Computed values

GdPt₂Cu₃ (R3m)
functional: r2SCAN+rVV10
remark: the magnetic order is undecided
largest atomic magnetic moment: 7.03 Bohr magnetons
magnetic polarization J: 0.91 T
spin polarization ratio at the Fermi energy (absolute value): 20 %
energy advantage of parallel spin alignment over the best alternative arrangement: 3 meV per magnetic atom

antiperovskite Ca₃NSb, ε_biax = -2% in the (111) plane
functional: GGA-PBEsol
unit-cell edge length a: 4.761 Å
crystallographic density D_x: 3.941 g/cm3
average nearest-neighbour interatomic distance: 2.571 Å
min. Ca–1NN distance: 2.381 Å
longest Ca bond length in the first coordination shell: 2.381 Å
ε_zz (z normal to the (111) plane): 0.874 %
experiment: unstrained Ca3NSb (cubic antiperovskite, Pm-3m): a = 4.854 Å